Within DFT (r2SCAN), rhombohedral Nb₃W₅(022̄1) (space group R3̄m, rhombohedral) is found to have a work function of 3.6 eV.
A sulfur vacancy in hexagonal W₃Se₄S₂ (space group P6̄m2, hexagonal) was studied in r2SCAN+rVV10 with HSE06 band edges (remark: further charges may be stable; The perfect crystal gains by a distortion that a defect or a carrier set off in another calculation, so it is probably unstable at 0 K, and these numbers are for the undistorted form), where its E(0/-) - E_VBM equals 0.90 eV and its E_CBM - E(0/-) equals 0.18 eV.
Neutral antisite aluminum on the indium sublattice (site 2 of 3) in monoclinic In₃Ga₂Al₃As₈ (space group Cm, monoclinic) (48-atom supercell) was studied in DFT (r2SCAN), where its average outward displacement of the defect's nearest neighbors equals -0.141 angstrom and its maximum host-atom displacement Δr_max equals 0.152 angstrom.
rhombohedral CsSn₂(AsO₄)₃ (space group R3̄c, rhombohedral) was studied in DFT (r2SCAN), where its main component V_zz of the EFG tensor at Cs equals -14.3 ×10²¹ V/m², its Cs quadrupolar asymmetry parameter η_Q equals 0.00, its magnitude of e²qQ/h at the Cs site equals 1.18 MHz, its highest Cs NQR frequency equals 0.254 MHz, its main component V_zz of the EFG tensor at Sn equals -2.02 ×10²¹ V/m² and its Sn quadrupolar asymmetry parameter η_Q equals 0.00.
Within r2SCAN+rVV10, monoclinic C₁₂H₁₃IN₂O₄ (space group P2₁, monoclinic) is found to have a hole effective mass along a of 1.1 m_e and a m_h* (⊥ ab plane) of 20 m_e.
tetragonal Mg₃ZnO₄ (space group I4/mmm, tetragonal) was studied in DFT (r2SCAN), where its bulk modulus K equals 175 GPa.
Within r2SCAN+rVV10, a film of Sr₃Ti₂O₇(001) [I4/mmm] on Cu₂HgGeS₄(001) [I4̄2m] is found to have a work per unit area to separate the interface into two free surfaces of 0.818 J m⁻², a minimum atom–atom distance between film and substrate of 1.93 angstrom and a dipole potential step across the interface of -1.91 eV.
Within r2SCAN+rVV10, orthorhombic NaAg₂Br₄ (space group Imma, orthorhombic) is found to have an average net Bader charge per Na atom of 0.87 e, an average net Bader charge per Ag atom of 0.60 e and an average net Bader charge per Br atom of -0.52 e.